## Hg3CdTe4 [P-43m], Zn interstitial
a hydrogen-like model (on r²SCAN+rVV10's band mass) results
remark: a hydrogen-like estimate
defect donor level below the conduction band edge: 0.00 eV
ionisation energy of the defect's deepest level with respect to the closer band edge: 0.01 eV

## Ru2Si3 [Pbcn], interstitial Ni
r²SCAN, against HSE06's band edges results
defect donor level below the conduction band edge: 0.76 eV
ionisation energy of the defect's deepest level with respect to the closer band edge: 0.33 eV

## Mg4Se3S [R3m], Si on the S site
r²SCAN+rVV10, against HSE06's band edges results
defect donor level below the conduction band edge: 2.34 eV
acceptor ionization energy ΔE_A from the valence band edge: 2.39 eV
ionisation energy of the defect's deepest level with respect to the closer band edge: 1.35 eV
defect luminescence band maximum: 0.70 eV
classical carrier capture barrier ΔE_b: 0.07 eV